Calculated properties

## Nb2C (space group Pnma), isolated Cu impurity
r2SCAN results
heat of solution of Cu: 2.60 eV
heat of solution of Cu at saturation: 2.60 eV
change of volume by one atom of Cu: -4.0 Å³
excess of the heat at saturation over that from the element: 0.00 eV